Within the study of a defect (r2SCAN, against HSE06's band edges), the point defect Hᵢ in Be₂Si₂SbAs₃ (P1) is found to have a defect's formation energy in mid-gap, under the growth that favours it of 1.87 eV.

The dilute limit of As doping in Ti₃Cu₃O (Fd3̄m) was studied in DFT (r2SCAN) (remark: it replaces Cu), where its heat of solution at saturation equals 0.82 eV and its change of volume equals 1.6 Å³ per solute atom.

an Immm CsO(011)/P3₂21 SiO₂(101̄0) junction was studied in r2SCAN+rVV10, where its work of separation equals 0.730 J/m², its shortest distance across equals 2.62 Å and its interface dipole equals -5.51 eV.

Ti₅MoAl₂C₄ (P3̄m1) was studied in DFT (r2SCAN), where its energy of formation equals -0.79 eV/atom.

Within PBE0, Al on Si's site next to B on Si's site in α-quartz SiO2 (P3221) is found to have a binding energy (positive if they attract) (Al_Si(-1) + B_Si(0) → Al_Si–B_Si(-1)) of 0.61 eV and a binding energy (positive if they attract) (Al_Si(-1) + B_Si(-1) → Al_Si–B_Si(-2)) of -1.12 eV.

Within DFT (r2SCAN), Cr2Ni5Ru (Immm) is found to have an energy of formation of 0.05 eV/atom.

TaGa (P2₁/m) was studied in DFT (r2SCAN), where its lattice constant a equals 3.502 Å, its lattice constant b equals 3.733 Å, its density equals 12.87 g/cm³, its mean distance to the nearest neighbour equals 2.517 Å and its mean distance from Ta to its 11 nearest neighbours equals 2.885 Å.

P substituting for Te in Zr6AlTe2 (P31m) (1 in 6) was studied in r2SCAN-L, where its density of states within about 0.4 eV of the Fermi level equals 0.694 states/eV per atom.

Within DFT (r2SCAN), LiThCu4 (F-43m) is found to have an energy of formation of -0.12 eV/atom.

Holes in Bi₄SnTe₇ (P3̄m1) was studied in HSE06+SOC, where its Seebeck coefficient at 900 K (doping 1e+20 per cm³) equals 82 μV/K and its Seebeck coefficient at 900 K (doping 1e+21 per cm³) equals 72 μV/K.

Within DFT (r2SCAN), FePd₂Au₃ (P1̄) is found to have a log moment slope with log volume of 0.17 and a hydrostatic bulk modulus of 163 GPa.

Within hybrid DFT (HSE06), Na3MnCr3Se8 (R-3m) is found to have a calculated least direct gap of 0.76 eV.

LaBi3Mn8O20 (Pm) was studied in r2SCAN+U, where its gap slope with pressure equals -2.8 meV/GPa, its calculated gap slope with log volume equals 0.40 eV, its calculated least direct gap slope with log volume equals -0.16 eV, its log moment slope with log volume equals 0.31 and its hydrostatic bulk modulus equals 141 GPa.

Within DFT-PBEsol, YMoN₃ (Ama2) (-0.75% biaxial strain in the (010) plane) is found to have an energy relative to the unstrained cell of 1.231 meV/atom and a mean in-plane stress, positive in tension of -1.828 GPa.

Within DFT (r2SCAN), CaLa₃Al₂ (Pmc2₁) is found to have a states at the Fermi level per eV per atom of its element (Ca 3d) of 0.27, a states at the Fermi level per eV per atom of its element (La 5d) of 1.25, a states at the Fermi level per eV per atom of its element (La 4f) of 0.12 and a states at the Fermi level per eV per atom of its element (Al 3p) of 0.40.

Li₂PuTiF₈ (I4̄) was studied in r2SCAN+U, where its net moment equals 0.50 μB/atom.

The (1 0 0) face of Hf₂Al₃ (Fdd2) (HfAl-terminated, with Al beneath) was studied in DFT (r2SCAN), where its tensile surface stress averaged over directions equals 1.5 N/m.

Within r2SCAN+SOC, Ti₅FeSb₃ (P6₃/mcm) is found to have an orbital moments (spins along c, Fe) of 0.047 μB.

Within DFT (r2SCAN), Ca₂Sc₂Sn₂O (I4/mmm) is found to have a colour CIELAB (L*) of 70, a colour CIELAB (a*) of 0.00, a colour CIELAB (b*) of -2 and a colour CIELAB (C*) of 2.

CoOF (Pmn2₁) was studied in DFT (r2SCAN), where its largest altermagnetic splitting equals 0.49 eV, its mean altermagnetic splitting equals 0.045 eV and its lead of the best altermagnetic order over the best other equals 21.8 meV per magnetic atom.

Within GW (G0W0@r2SCAN), BCNF₄ (Pnma) is found to have a calculated band gap of 12.58 eV.

Within DFT (r2SCAN), Hf₂PtCu (P2₁/m) is found to have a field gradient Vzz (Cu) of 5.37 ×10²¹ V/m², a field gradient's asymmetry (Cu) of 0.21, a quadrupole coupling size (Cu) of 28.6 MHz and a highest NQR line (Cu) of 14.4 MHz.

The (1 1 0) face of B2 VTc (8.5 Å film) was studied in hybrid DFT (HSE06), where its calculated band gap equals 0.00 eV.

Within r2SCAN+rVV10, Ca₆Se₅S (C2/m) is found to have an elastic constant (C44) of 45.6 GPa, an elastic constant (C55) of 45.6 GPa, an elastic constant (C66) of 38.1 GPa, an elastic constant (C15) of -10.5 GPa, an elastic constant (C25) of 10.5 GPa and an elastic constant (C35) of 0.0 GPa.